We ran DFT (r2SCAN) on ZnBaF4 [Cmc21, orthorhombic] and found that its √⟨u_a²⟩ of Ba at 298 K is 0.083 angstrom, its b-axis RMS displacement of Ba at 298 K is 0.145 angstrom, its r.m.s. amplitude of thermal vibration of Ba along the c-axis at T = 298 K is 0.122 angstrom, its √⟨u_a²⟩ of Zn at 298 K is 0.095 angstrom, its b-axis RMS displacement of Zn at 298 K is 0.092 angstrom and its r.m.s. amplitude of thermal vibration of Zn along the c-axis at T = 298 K is 0.089 angstrom. We ran DFT (r2SCAN) on Ca3SbBO3 [P63/mmc, hexagonal] and found that its r.m.s. amplitude of thermal vibration of Ca along the c-axis at T = 298 K is 0.087 angstrom, its rms thermal displacement of Ca atoms normal to the c axis at 298 K is 0.092 angstrom, its r.m.s. amplitude of thermal vibration of Sb along the c-axis at T = 298 K is 0.078 angstrom, its rms thermal displacement of Sb atoms normal to the c axis at 298 K is 0.092 angstrom, its r.m.s. amplitude of thermal vibration of B along the c-axis at T = 298 K is 0.088 angstrom and its rms thermal displacement of B atoms normal to the c axis at 298 K is 0.070 angstrom. We ran DFT (r2SCAN) on ZrSc2MnS6 [R3, rhombohedral] and found that its r.m.s. amplitude of thermal vibration of S along the c-axis at T = 298 K is 0.096 angstrom and its rms thermal displacement of S atoms normal to the c axis at 298 K is 0.091 angstrom. When Ti4FeMgO10 [Amm2, orthorhombic] is calculated with r2SCAN+U, the √⟨u_a²⟩ of Mg at 298 K is 0.070 angstrom, the b-axis RMS displacement of Mg at 298 K is 0.075 angstrom, the r.m.s. amplitude of thermal vibration of Mg along the c-axis at T = 298 K is 0.075 angstrom, the √⟨u_a²⟩ of Fe at 298 K is 0.072 angstrom, the b-axis RMS displacement of Fe at 298 K is 0.084 angstrom and the r.m.s. amplitude of thermal vibration of Fe along the c-axis at T = 298 K is 0.072 angstrom. When Y3Si6N11 [P4bm, tetragonal] is calculated with DFT (r2SCAN), the r.m.s. amplitude of thermal vibration of Y along the c-axis at T = 298 K is 0.074 angstrom, the rms thermal displacement of Y atoms normal to the c axis at 298 K is 0.066 angstrom, the r.m.s. amplitude of thermal vibration of Si along the c-axis at T = 298 K is 0.053 angstrom, the rms thermal displacement of Si atoms normal to the c axis at 298 K is 0.055 angstrom, the r.m.s. amplitude of thermal vibration of N along the c-axis at T = 298 K is 0.066 angstrom and the rms thermal displacement of N atoms normal to the c axis at 298 K is 0.074 angstrom. We ran DFT (r2SCAN) on KSbClF3 [Pbca, orthorhombic] and found that its √⟨u_a²⟩ of K at 298 K is 0.161 angstrom, its b-axis RMS displacement of K at 298 K is 0.154 angstrom, its r.m.s. amplitude of thermal vibration of K along the c-axis at T = 298 K is 0.168 angstrom, its √⟨u_a²⟩ of Sb at 298 K is 0.133 angstrom, its b-axis RMS displacement of Sb at 298 K is 0.139 angstrom and its r.m.s. amplitude of thermal vibration of Sb along the c-axis at T = 298 K is 0.135 angstrom. We ran DFT (r2SCAN) on CsNa3P4O12·4H2O [Imm2] and found that its √⟨u_a²⟩ of H at 298 K is 0.185 angstrom, its b-axis RMS displacement of H at 298 K is 0.221 angstrom, its r.m.s. amplitude of thermal vibration of H along the c-axis at T = 298 K is 0.193 angstrom, its √⟨u_a²⟩ of P at 298 K is 0.090 angstrom, its b-axis RMS displacement of P at 298 K is 0.102 angstrom and its r.m.s. amplitude of thermal vibration of P along the c-axis at T = 298 K is 0.119 angstrom. We ran DFT (r2SCAN) on SrGa2P4O14 [P-1, triclinic] and found that its √⟨u_a²⟩ of Sr at 298 K is 0.143 angstrom, its b-axis RMS displacement of Sr at 298 K is 0.084 angstrom, its r.m.s. amplitude of thermal vibration of Sr along the c-axis at T = 298 K is 0.111 angstrom, its √⟨u_a²⟩ of Ga at 298 K is 0.066 angstrom, its b-axis RMS displacement of Ga at 298 K is 0.068 angstrom and its r.m.s. amplitude of thermal vibration of Ga along the c-axis at T = 298 K is 0.069 angstrom. When FeY2O5 [Pnma, orthorhombic] is calculated with r2SCAN+U, the √⟨u_a²⟩ of Y at 298 K is 0.071 angstrom, the b-axis RMS displacement of Y at 298 K is 0.063 angstrom, the r.m.s. amplitude of thermal vibration of Y along the c-axis at T = 298 K is 0.071 angstrom, the √⟨u_a²⟩ of Fe at 298 K is 0.066 angstrom, the b-axis RMS displacement of Fe at 298 K is 0.065 angstrom and the r.m.s. amplitude of thermal vibration of Fe along the c-axis at T = 298 K is 0.059 angstrom. When CrNaGe2O6 [C2/c, monoclinic] is calculated with r2SCAN+U, the √⟨u_a²⟩ of Ge at 298 K is 0.062 angstrom, the b-axis RMS displacement of Ge at 298 K is 0.067 angstrom, the r.m.s. amplitude of thermal vibration of Ge along the c-axis at T = 298 K is 0.067 angstrom, the √⟨u_a²⟩ of O at 298 K is 0.081 angstrom, the b-axis RMS displacement of O at 298 K is 0.091 angstrom and the r.m.s. amplitude of thermal vibration of O along the c-axis at T = 298 K is 0.087 angstrom.